HSE06 predicts that C₃H₃N₅O₄ [No. 14] has a computed band gap of 4.33 eV.
r²SCAN gives Mg₅In₆ [No. 12] an electrons per atom (filled shells, In 5s) of 1.4, a band centre from the Fermi level (filled shells, In 5s) of -5.21 eV, an electrons per atom (filled shells, In 5p) of 2.5 and a band centre from the Fermi level (filled shells, In 5p) of -2.99 eV.
r2SCAN+rVV10 gives BaCuSnSb [No. 63] a quadrupole coupling size (Cu) of 5.08 MHz, a highest NQR line (Cu) of 2.54 MHz, a field gradient Vzz (Sn) of -18.3 ×10²¹ V/m², a field gradient's asymmetry (Sn) of 0.00, a field gradient Vzz (Sb) of 33.8 ×10²¹ V/m² and a field gradient's asymmetry (Sb) of 0.96.
HSE06 gives mobile holes (h⁺) in RbPrS₂ [No. 166] a highest power factor over relaxation time (300 K) of 10 ×10¹⁰ W/(m K² s), a highest power factor over relaxation time (600 K) of 32 ×10¹⁰ W/(m K² s) and a highest power factor over relaxation time (900 K) of 55 ×10¹⁰ W/(m K² s).
LDA gives CsMgSbBr₆ [No. 149] a mean electronic relative permittivity of 3.436, a long-wavelength refractive index (mean over directions) of 1.854 and a birefringence (extraordinary less ordinary index) of -0.224.
r²SCAN predicts that ScCo₆Si₆ [No. 191] (remark: metallic, and in good metals electrons carry most of the heat) has a bulk over shear modulus of 1.47, a longitudinal sound speed of 8.08 km/s, a transverse sound speed of 4.83 km/s, a mean sound speed of 5.34 km/s, a Debye temperature of 701 K and a minimum lattice thermal conductivity of 1.9 W/(m K).
r2SCAN+U gives the (100) Ca₂V₃O₈ surface [No. 12] (top layer Ca, then 4 O, from the bulk band edges) a surface electron affinity of 1.48 eV.
r²SCAN gives ScNb₃Mn₄Be₄ [No. 115] a largest atomic moment of 2.49 μB, a magnetisation of 0.00 T, a size of the spin polarisation at Fermi level of 0.00 % and a lead of parallel spins over the best other order of -205.4 meV per magnetic atom.
r2SCAN with HSE06 band edges gives a N substitutional on O in barium zinc pyrophosphate [No. 2] (site 2i at 0.27 0.63 0.09, in the growth that favours it most) a formation energy with Fermi level in mid gap of 1.33 eV.
HSE06 predicts that the (101̄4) lithium hexafluoroniobate surface [No. 148] (top layer half a layer of F, then half a layer of F and LiNbF₂, from the bulk band edges) has a surface ionization energy of 12.00 eV.
r2SCAN+rVV10 gives FeVSe₄ [No. 8] a resistivity times mean free path along worst axis of 108 ×10⁻¹⁶ Ω m² and a spin polarisation of current of 18 %.
r²SCAN gives LiLaOSe [No. 129] an electron effective mass of 0.58 electron masses.
r²SCAN gives Hf₃O₃N₂ [No. 63] an electron effective mass of 1.20 electron masses.
r²SCAN gives ScHf2Cu4Ge4 [Immm] a unscreened plasma energy of free electrons of 3.50 eV, a least unscreened plasma energy over polarisations of 2.74 eV, a lowest plasmon of 17.15 eV, a sunlight absorbed by an opaque piece of 49 %, a daylight through a 10 nm film of 21 % and a width of hyperbolic range of 0.00 eV.
r²SCAN predicts that Y6Au5Zn [Cmmm] has an interband ε2 (0.5 eV) of 78, an interband ε2 (0.75 eV) of 53, an interband ε2 (1 eV) of 30, an interband ε2 (1.25 eV) of 14, an interband ε2 (1.5 eV) of 9.1 and an interband ε2 (2 eV) of 8.0.
r2SCAN+U+rVV10 predicts that Na₂PbMnBr₆ [No. 146] has an energy above hull of 39 meV/atom, a density of 4.41 g/cm³ and a formation energy with spin-orbit coupling of -1.344 eV/atom.